{"compound": "RuPdSi", "space_group": "F-43m", "method": "PET-OMAD-S (machine-learned potential)", "lowest optical phonon at the zone centre (negative if imaginary) [cm⁻¹]": 218.8, "mean linear thermal expansion coefficient at 300 K [10⁻⁶/K]": 9.996, "mean Grüneisen parameter at 300 K": 2.519, "heat capacity at constant pressure at 300 K [J/(mol K)]": 68.58, "entropy at 298.15 K [J/(mol K)]": 82.32}
{"compound": "PtO", "space_group": "P42/mmc", "method": "GGA-PBEsol", "lowest optical phonon at the zone centre (negative if imaginary) [cm⁻¹]": 136.2, "mean linear thermal expansion coefficient at 300 K [10⁻⁶/K]": 4.785, "thermal expansion coefficient across the c axis at 300 K [10⁻⁶/K]": 3.280, "thermal expansion coefficient along the c axis at 300 K [10⁻⁶/K]": 7.795, "mean Grüneisen parameter at 300 K": 1.200, "heat capacity at constant pressure at 300 K [J/(mol K)]": 38.02}
{"compound": "PtCu3", "space_group": "Pm-3m", "method": "GGA-PBEsol", "lowest optical phonon at the zone centre (negative if imaginary) [cm⁻¹]": 143.9, "mean linear thermal expansion coefficient at 300 K [10⁻⁶/K]": 11.38, "mean Grüneisen parameter at 300 K": 2.143, "heat capacity at constant pressure at 300 K [J/(mol K)]": 97.64, "entropy at 298.15 K [J/(mol K)]": 134.04}
{"compound": "Nb2ScB6", "space_group": "P6/mmm", "method": "PET-OMAD-S (machine-learned potential)", "lowest optical phonon at the zone centre (negative if imaginary) [cm⁻¹]": 221.8, "mean linear thermal expansion coefficient at 300 K [10⁻⁶/K]": 5.579, "mean Grüneisen parameter at 300 K": 1.343, "heat capacity at constant pressure at 300 K [J/(mol K)]": 145.62, "entropy at 298.15 K [J/(mol K)]": 107.64}
{"compound": "A-La2O3", "method": "r²SCAN", "lowest optical phonon at the zone centre (negative if imaginary) [cm⁻¹]": 102.0, "mean linear thermal expansion coefficient at 300 K [10⁻⁶/K]": 13.29, "thermal expansion coefficient across the c axis at 300 K [10⁻⁶/K]": 11.28, "thermal expansion coefficient along the c axis at 300 K [10⁻⁶/K]": 17.29, "mean Grüneisen parameter at 300 K": 2.105, "heat capacity at constant pressure at 300 K [J/(mol K)]": 110.50, "expt.": "linear thermal expansion coefficient 12.01 10⁻⁶/K (300 to 1273 K), linear thermal expansion coefficient 11.9 10⁻⁶/K (298 to 1053 K), heat capacity 109 J/(mol K) (300 K)"}
{"compound": "A15 Mo3Pt", "space_group": "Pm-3n", "method": "PET-OMAD-S (machine-learned potential)", "lowest optical phonon at the zone centre (negative if imaginary) [cm⁻¹]": 89.12, "mean linear thermal expansion coefficient at 300 K [10⁻⁶/K]": 7.276, "mean Grüneisen parameter at 300 K": 2.272, "heat capacity at constant pressure at 300 K [J/(mol K)]": 95.96, "entropy at 298.15 K [J/(mol K)]": 134.72}
{"compound": "Mg2AgInS4", "space_group": "Cm", "method": "r²SCAN", "lowest optical phonon at the zone centre (negative if imaginary) [cm⁻¹]": 29.37, "mean linear thermal expansion coefficient at 300 K [10⁻⁶/K]": 3.352, "mean Grüneisen parameter at 300 K": 0.353, "heat capacity at constant pressure at 300 K [J/(mol K)]": 180.32, "entropy at 298.15 K [J/(mol K)]": 256.40}
{"compound": "YWN3", "space_group": "P21/m", "method": "r²SCAN", "lowest optical phonon at the zone centre (negative if imaginary) [cm⁻¹]": 80.48, "mean linear thermal expansion coefficient at 300 K [10⁻⁶/K]": 4.131, "mean Grüneisen parameter at 300 K": 0.601, "heat capacity at constant pressure at 300 K [J/(mol K)]": 91.60, "entropy at 298.15 K [J/(mol K)]": 99.75}
{"compound": "AlIn2ScN4", "space_group": "P2/m", "method": "GGA-PBEsol", "lowest optical phonon at the zone centre (negative if imaginary) [cm⁻¹]": 124.3, "mean electronic relative permittivity": 8.656, "mean linear thermal expansion coefficient at 300 K [10⁻⁶/K]": 10.42, "mean Grüneisen parameter at 300 K": 2.147, "heat capacity at constant pressure at 300 K [J/(mol K)]": 162.72, "entropy at 298.15 K [J/(mol K)]": 156.32}
{"compound": "PdZrSi", "space_group": "F-43m", "method": "GGA-PBEsol", "lowest optical phonon at the zone centre (negative if imaginary) [cm⁻¹]": 228.3, "mean linear thermal expansion coefficient at 300 K [10⁻⁶/K]": 6.951, "mean Grüneisen parameter at 300 K": 1.543, "heat capacity at constant pressure at 300 K [J/(mol K)]": 69.06, "entropy at 298.15 K [J/(mol K)]": 84.57}
{"compound": "ScPtAs", "space_group": "F-43m", "method": "GGA-PBEsol", "lowest optical phonon at the zone centre (negative if imaginary) [cm⁻¹]": 159.2, "mean linear thermal expansion coefficient at 300 K [10⁻⁶/K]": 9.110, "mean Grüneisen parameter at 300 K": 1.745, "heat capacity at constant pressure at 300 K [J/(mol K)]": 71.16, "entropy at 298.15 K [J/(mol K)]": 99.87}
{"compound": "Mg2BaO3", "space_group": "Immm", "method": "GGA-PBEsol", "lowest optical phonon at the zone centre (negative if imaginary) [cm⁻¹]": 104.5, "mean linear thermal expansion coefficient at 300 K [10⁻⁶/K]": 11.40, "mean Grüneisen parameter at 300 K": 1.542, "heat capacity at constant pressure at 300 K [J/(mol K)]": 122.64, "entropy at 298.15 K [J/(mol K)]": 124.14}
{"compound": "BSi2Sb", "space_group": "I-42d", "method": "GGA-PBEsol", "lowest optical phonon at the zone centre (negative if imaginary) [cm⁻¹]": 103.1, "mean linear thermal expansion coefficient at 300 K [10⁻⁶/K]": 3.438, "mean Grüneisen parameter at 300 K": 0.562, "heat capacity at constant pressure at 300 K [J/(mol K)]": 78.40, "entropy at 298.15 K [J/(mol K)]": 84.88}
{"compound": "AlIn2Sc3N6", "space_group": "P2/m", "method": "GGA-PBEsol", "lowest optical phonon at the zone centre (negative if imaginary) [cm⁻¹]": 119.6, "mean linear thermal expansion coefficient at 300 K [10⁻⁶/K]": 9.502, "mean Grüneisen parameter at 300 K": 1.984, "heat capacity at constant pressure at 300 K [J/(mol K)]": 240.6, "entropy at 298.15 K [J/(mol K)]": 224.4}
{"compound": "RuMoNb2", "space_group": "P4/mmm", "method": "r²SCAN", "lowest optical phonon at the zone centre (negative if imaginary) [cm⁻¹]": 148.8, "mean linear thermal expansion coefficient at 300 K [10⁻⁶/K]": 5.559, "thermal expansion coefficient across the c axis at 300 K [10⁻⁶/K]": 5.123, "thermal expansion coefficient along the c axis at 300 K [10⁻⁶/K]": 6.430, "mean Grüneisen parameter at 300 K": 1.667, "heat capacity at constant pressure at 300 K [J/(mol K)]": 95.00}
{"compound": "GeSi3", "space_group": "P-3m1", "method": "GGA-PBEsol", "lowest optical phonon at the zone centre (negative if imaginary) [cm⁻¹]": 65.37, "mean linear thermal expansion coefficient at 300 K [10⁻⁶/K]": 2.865, "thermal expansion coefficient across the c axis at 300 K [10⁻⁶/K]": 2.686, "thermal expansion coefficient along the c axis at 300 K [10⁻⁶/K]": 3.225, "mean Grüneisen parameter at 300 K": 0.450, "heat capacity at constant pressure at 300 K [J/(mol K)]": 83.24}
{"compound": "Al4RhCaSi2", "space_group": "P4/mmm", "method": "GGA-PBEsol", "lowest optical phonon at the zone centre (negative if imaginary) [cm⁻¹]": 101.1, "mean linear thermal expansion coefficient at 300 K [10⁻⁶/K]": 10.79, "mean Grüneisen parameter at 300 K": 1.488, "heat capacity at constant pressure at 300 K [J/(mol K)]": 180.72, "entropy at 298.15 K [J/(mol K)]": 202.56}
{"compound": "RhCoAl2", "space_group": "Fm-3m", "method": "LDA", "lowest optical phonon at the zone centre (negative if imaginary) [cm⁻¹]": 222.9, "mean linear thermal expansion coefficient at 300 K [10⁻⁶/K]": 8.729, "mean Grüneisen parameter at 300 K": 1.841, "heat capacity at constant pressure at 300 K [J/(mol K)]": 89.32, "entropy at 298.15 K [J/(mol K)]": 92.84}
{"compound": "SnCSi6", "space_group": "P-42m", "method": "r²SCAN", "lowest optical phonon at the zone centre (negative if imaginary) [cm⁻¹]": 95.14, "mean linear thermal expansion coefficient at 300 K [10⁻⁶/K]": 3.370, "mean Grüneisen parameter at 300 K": 0.566, "heat capacity at constant pressure at 300 K [J/(mol K)]": 158.40, "entropy at 298.15 K [J/(mol K)]": 159.68}
{"compound": "Pd2CuIn", "space_group": "P4/mmm", "method": "GGA-PBEsol", "lowest optical phonon at the zone centre (negative if imaginary) [cm⁻¹]": 114.0, "mean linear thermal expansion coefficient at 300 K [10⁻⁶/K]": 12.67, "mean Grüneisen parameter at 300 K": 2.308, "heat capacity at constant pressure at 300 K [J/(mol K)]": 99.04, "entropy at 298.15 K [J/(mol K)]": 147.84}
{"compound": "Ir2HfMg", "space_group": "Fm-3m", "method": "PET-OMAD-S (machine-learned potential)", "lowest optical phonon at the zone centre (negative if imaginary) [cm⁻¹]": 154.3, "mean linear thermal expansion coefficient at 300 K [10⁻⁶/K]": 7.781, "mean Grüneisen parameter at 300 K": 1.836, "heat capacity at constant pressure at 300 K [J/(mol K)]": 94.24, "entropy at 298.15 K [J/(mol K)]": 130.32}
{"compound": "RuV3", "space_group": "Pm-3n", "method": "PET-OMAD-S (machine-learned potential)", "lowest optical phonon at the zone centre (negative if imaginary) [cm⁻¹]": 169.2, "mean linear thermal expansion coefficient at 300 K [10⁻⁶/K]": 6.064, "mean Grüneisen parameter at 300 K": 1.409, "heat capacity at constant pressure at 300 K [J/(mol K)]": 91.72, "entropy at 298.15 K [J/(mol K)]": 104.40}
{"compound": "InCuAuHf", "space_group": "F-43m", "method": "r²SCAN", "lowest optical phonon at the zone centre (negative if imaginary) [cm⁻¹]": 103.3, "mean linear thermal expansion coefficient at 300 K [10⁻⁶/K]": 12.56, "mean Grüneisen parameter at 300 K": 2.311, "heat capacity at constant pressure at 300 K [J/(mol K)]": 100.80, "entropy at 298.15 K [J/(mol K)]": 180.08}
{"compound": "B3P2Sb", "space_group": "Imm2", "method": "r²SCAN", "lowest optical phonon at the zone centre (negative if imaginary) [cm⁻¹]": 184.4, "mean linear thermal expansion coefficient at 300 K [10⁻⁶/K]": 3.650, "mean Grüneisen parameter at 300 K": 0.800, "heat capacity at constant pressure at 300 K [J/(mol K)]": 96.60, "entropy at 298.15 K [J/(mol K)]": 79.14}